Computed values

Boltzmann equation in r2SCAN+rVV10, with Zn's mass set to 24.3 gives Mg₃ZnS₄ (magnesium zinc sulfide) (No. 31) (temperature: 300, mass of: Zn, mass: 24.3) a share of κ_lat due to interband phonon tunnelling at 300 K (r2SCAN, Boltzmann equation, mass substitution on one element) of 1.62 %, a 4-phonon to total scattering rate ratio τ_4ph⁻¹/τ_tot⁻¹ for heat-carrying modes with one element's mass rescaled (phonon BTE, r2SCAN, 300 K) of 13.8 %, a mean free path Λ_50 at which the normalized cumulative κ_lat reaches 0.5 (r²SCAN BTE, one element's mass modified, T = 300 K) of 78.1 nm, a κ_ph,a (300 K, r2SCAN BTE, modified mass for one atomic species) of 26.58 W/m·K, a b-axis lattice thermal conductivity at 300 K (BTE, r2SCAN) with the atomic mass of one element changed of 25.79 W/m·K and a κ_ph ∥ c (300 K, phonon BTE, DFT-r2SCAN, modified mass for one element) of 26.10 W/m·K. Boltzmann equation in r2SCAN, with Se's mass set to 127.6 predicts that Cu2Ga2TeSe3 (C2) (temperature: 300, mass of: Se, mass: 127.6) has a share of κ_lat due to interband phonon tunnelling at 300 K (r2SCAN, Boltzmann equation, mass substitution on one element) of 1.12 %, a 4-phonon to total scattering rate ratio τ_4ph⁻¹/τ_tot⁻¹ for heat-carrying modes with one element's mass rescaled (phonon BTE, r2SCAN, 300 K) of 16.2 %, a mean free path Λ_50 at which the normalized cumulative κ_lat reaches 0.5 (r²SCAN BTE, one element's mass modified, T = 300 K) of 129.1 nm, a κ_ph,a (300 K, r2SCAN BTE, modified mass for one atomic species) of 8.72 W/m·K, a b-axis lattice thermal conductivity at 300 K (BTE, r2SCAN) with the atomic mass of one element changed of 7.89 W/m·K and a κ_ph ∥ c (300 K, phonon BTE, DFT-r2SCAN, modified mass for one element) of 8.31 W/m·K.